Calculated properties

| Formula | Space group | Method | Remark | Result |
|---|---|---|---|---|
| Mg5SnCl12 | C2/m | r2SCAN+rVV10 | - | unit-cell volume 839.5 Å³; number of atoms in the cell 36 |
| Ac2Cu | R-3m | DFT-r2SCAN | - | cell volume (hexagonal axes, 18 atoms) 646.9 Å³ |
| Al1 Mo2 W1 | Ama2, orthorhombic | DFT-PBEsol | - | unit-cell volume 239.9 Å³; number of formula units Z 4 |
| ecandrewsite (ZnTiO3) | - | DFT-r2SCAN | - | unit cell volume (hexagonal axes) 309.0 Å³; number of formula units Z 6 |
| Au1 Ga1 Se2 | I-42d, tetragonal | MS-PBEl | - | unit cell volume 395.9 Å³; number of formula units Z 4 |
| ordered K0.5Li0.5HO | C2, monoclinic | PBEsol+D3(BJ) | doubtful: it relaxed to a cell whose proportions differ from the given one's by over 8% | cell volume 136.2 Å³; number of atoms in the cell 12 |
| Co3 Fe2 Ni2 Pd1 | Pmm2, orthorhombic | PET-OMat-S (machine-learned potential) | - | volume of the unit cell 93.32 Å³; number of formula units Z 1; volume per atom 11.66 Å³ |
| Al1 Ir2 Mg2 | Immm, orthorhombic | DFT-r2SCAN | - | unit cell volume (Z = 2) 168.0 Å³ |